Within r2SCAN+rVV10 with HSE06 band edges, a barium vacancy defect in BaAgScSe3 (No. 11) (in the growth that favours it most) is found to have a defect formation energy E^f for a mid-gap Fermi level of 0.34 eV. Nitrogen-site carbon in CuAu-ordered Ga0.5Al0.5N (in the growth that favours it most) was studied in r2SCAN with HSE06 band edges, where its defect formation energy E^f for a mid-gap Fermi level equals 2.58 eV. Silicon-site zinc in 3C-SiC (No. 216) (in the growth that favours it most) was studied in r2SCAN with HSE06 band edges (remark: further charges may be stable), where its defect formation energy E^f for a mid-gap Fermi level equals 4.00 eV. Oxygen-site fluorine in double perovskite Ba2DySbO6 (in the growth that favours it most) was studied in r2SCAN with HSE06 band edges, where its defect formation energy E^f for a mid-gap Fermi level equals 0.83 eV. Within r2SCAN with HSE06 band edges, sulfur-site oxygen in Ir2S3 (No. 60) (site 4c at 0 0.55 0.25, in the growth that favours it most) is found to have a defect formation energy E^f for a mid-gap Fermi level of 0.83 eV. Sc vacancy in ScAsS3 (Pnma) (in the growth that favours it most) was studied in r2SCAN+rVV10 with HSE06 band edges (remark: further charges may be stable), where its defect formation energy E^f for a mid-gap Fermi level equals 1.36 eV. Ba on Rb's site in Rb2ZnH4 (Pnma) (site 4c at 0.02 0.25 0.18, in equilibrium with the phases into which the crystal would decompose) was studied in r2SCAN with HSE06 band edges (remark: further charges may be stable), where its defect formation energy E^f for a mid-gap Fermi level equals 0.60 eV. Within r2SCAN with HSE06 band edges, Al on Zr's site in Pb2ZrTiO6 (P4mm) (in the growth that favours it most) is found to have a defect formation energy E^f for a mid-gap Fermi level of 0.29 eV.